| Formula | Space group | Method | Result |
|---|---|---|---|
| hafnium niobium aluminum carbide Hf3NbAl2C2 | P3m1 | DFT-HSE06 | unit-cell volume (Z = 1) 127.6 Å³; volume per atom 15.96 Å³ |
| indium aluminum nitride InAlN2 | I-42d | PET-MAD-S 1.6 (machine-learned potential) | cell volume (16 atoms) 203.7 Å³ |
| L12 Cu3Al | - | DFT-r2SCAN | unit cell volume 48.39 Å³; number of formula units Z 1 |
| barium tungsten phosphide BaW3P3 | P63/m | DFT-r2SCAN | volume of the conventional unit cell 303.9 Å³; number of atoms in the cell 14 |
| NaAgSiS3 | Cc | HSEsol | cell volume V 532.1 Å³; number of formula units Z 4 |
| Cd4Se3S | P-43m | DFT-PBEsol | volume of the unit cell 218.7 Å³; number of atoms in the cell 8; volume per atom 27.34 Å³ |
| Al5C3N | P63/mmc | DFT-r2SCAN | volume of the unit cell (18 atoms) 199.6 Å³ |
| LiF | Fm-3m | SevenNet-0 (machine-learned potential) | unit cell volume (Z = 4) 68.32 Å³; volume per atom 8.541 Å³ |
| NbV2 | Fd-3m | DFT-r2SCAN | cell volume 361.9 Å³; number of formula units Z 8 |
| BiCu3O2(SeO3)2Cl | Pmmn | r2SCAN+U+rVV10 | volume of the conventional unit cell 437.1 Å³; number of atoms in the cell 30 |
| RaTe3 | P4bm | r2SCAN+rVV10 | unit cell volume 288.1 Å³; number of atoms in the cell 8; volume per atom 36.01 Å³ |
| α-copper indium selenide | - | r2SCAN+rVV10 | volume of the unit cell (Z = 4) 387.2 Å³; volume per atom 24.20 Å³ |